Computed values

1. CaHfIrAl (space group F-43m): SCAN unit cell volume 279.3 Å³, number of atoms in the cell 16
2. monoclinic Al₂Ga₂P₃Sb (space group Pm, No. 6): GFN1-xTB (tight binding) unit cell volume (8 atoms) 183.4 Å³
3. triclinic C₁₆H₂₂CuN₄O₁₀ (space group P1̄, No. 2): r2SCAN+rVV10 unit cell volume 452.1 Å³, number of atoms in the cell 53
4. tetragonal Ag₂CuMg₃ (space group P4/mmm, No. 123): PET-MAD-S 1.6 (machine-learned potential) unit cell volume 102.2 Å³, number of atoms in the cell 6
5. IrPt3GeSi3 (space group Pm): GGA-PBE unit cell volume (8 atoms) 123.6 Å³
6. orthorhombic calcium ferrate(IV): r2SCAN+rVV10 unit cell volume (20 atoms) 208.7 Å³
7. trigonal Cu₃Ga₃SeS₅ (space group P31m, No. 157): HSE06 hybrid DFT unit cell volume (12 atoms) 211.6 Å³
8. RbTlLi2Cd2Te4 (space group C222): MACE-MPA-0 (machine-learned potential) unit cell volume (Z = 2) 667.3 Å³, volume per atom 33.36 Å³
9. tetragonal RuNb₄ (space group I4/m, No. 87): PET-MAD-S 1.6 (machine-learned potential) unit cell volume 171.5 Å³, number of atoms in the cell 10
10. monoclinic ZnHgCdMg₂S₅ (space group Cm, No. 8): SevenNet-l3i5 (machine-learned potential) unit cell volume 475.6 Å³, number of formula units Z 2, volume per atom 23.78 Å³
11. monoclinic IrNi₂La₃O₉ (space group C2/c, No. 15): r2SCAN+U unit cell volume (60 atoms) 739.2 Å³
12. orthorhombic ZnCd₂MgTe₂S₂ (space group Cmm2, No. 35): GGA-PBEsol unit cell volume 435.4 Å³, number of formula units Z 2
13. orthorhombic V₂NbWO₈ (space group Cmmm, No. 65): DFT-LDA unit cell volume (24 atoms) 246.6 Å³
14. rhombohedral MgNa₂C₂O₆ (space group R3̄m, No. 166): HSE06 hybrid DFT unit cell volume (hexagonal axes, Z = 3) 353.5 Å³
15. SiSnO4 (space group Cmmm): SevenNet-0 (machine-learned potential) unit cell volume 122.8 Å³, number of atoms in the cell 12
16. B3 magnesium selenide: PBEsol+D3 unit cell volume 207.6 Å³, number of formula units Z 4